Q: What does HSE06 + spin-orbit coupling give for Zn<sub>2</sub>SnSiAs<sub>4</sub> in I-42m?
A: The undoped Seebeck coefficient with scattering by density of states (600 K) is -445 μV/K and the undoped Seebeck coefficient with scattering by density of states (900 K) is -350 μV/K.

Q: What does r2SCAN + spin-orbit coupling give for Ba<sub>2</sub>ZrSe<sub>2</sub>S<sub>2</sub> in I4/mmm (remark: The undoped crystal's own electrons and holes change the coefficient by 10 μV/K or more up to 10¹⁸ per cm³ at 600 K and up to 10¹⁹ at 900 K, and the second set's often at heavier doping and lower temperature too. Those values, of which some even have their sign reversed, hang on the gap, and on giving electrons and holes the same relaxation time. r2SCAN usually makes a gap too narrow. HSE06 gives these bands a gap of 1.03 eV)?
A: The undoped Seebeck coefficient with scattering by density of states (300 K) is -626 μV/K, the undoped Seebeck coefficient with scattering by density of states (600 K) is -558 μV/K and the undoped Seebeck coefficient with scattering by density of states (900 K) is -417 μV/K.

Q: What does r2SCAN + spin-orbit coupling give for InTeS in P2<sub>1</sub>/c (remark: The undoped crystal's own electrons and holes change the coefficient by 10 μV/K or more up to 10¹⁹ per cm³ at 300 K, up to 10²⁰ at 600 K and up to 10²⁰ at 900 K, and the second set's often at heavier doping and lower temperature too. Those values hang on the gap, and on giving electrons and holes the same relaxation time. r2SCAN usually makes a gap too narrow. HSE06 gives these bands a gap of 0.46 eV)?
A: The undoped Seebeck coefficient with scattering by density of states (300 K) is -232 μV/K, the undoped Seebeck coefficient with scattering by density of states (600 K) is -142 μV/K and the undoped Seebeck coefficient with scattering by density of states (900 K) is -111 μV/K.

Q: What does r2SCAN + spin-orbit coupling give for ThSiSe in I4/mmm (remark: The undoped crystal's own electrons and holes change the coefficient by 10 μV/K or more up to 10²⁰ per cm³ at 300 K, up to 10²¹ at 600 K and up to 10²¹ at 900 K, and the second set's often at heavier doping and lower temperature too. Those values hang on the overlap, and on giving electrons and holes the same relaxation time. r2SCAN can close a real gap. HSE06 gives these bands no gap)?
A: The undoped Seebeck coefficient with scattering by density of states (600 K) is 28 μV/K and the undoped Seebeck coefficient with scattering by density of states (900 K) is 26 μV/K.

Q: What does r2SCAN + spin-orbit coupling give for BaCuAs in P63/mmc (remark: The undoped crystal's own electrons and holes change the coefficient by 10 μV/K or more up to 10²⁰ per cm³ at 300 K, up to 10²⁰ at 600 K and up to 10²⁰ at 900 K, and the second set's often at heavier doping and lower temperature too. Those values, of which some even have their sign reversed, hang on the overlap, and on giving electrons and holes the same relaxation time. r2SCAN can close a real gap. HSE06 gives these bands a gap of 0.10 eV)?
A: The undoped Seebeck coefficient with scattering by density of states (300 K) is 26 μV/K, the undoped Seebeck coefficient with scattering by density of states (600 K) is 39 μV/K and the undoped Seebeck coefficient with scattering by density of states (900 K) is 38 μV/K.

Task: estimate the HSE06 + spin-orbit coupling result for HgGeTe in P3m1.
Answer: undoped Seebeck coefficient with scattering by density of states (300 K) -5 μV/K, undoped Seebeck coefficient with scattering by density of states (600 K) -8 μV/K and undoped Seebeck coefficient with scattering by density of states (900 K) -11 μV/K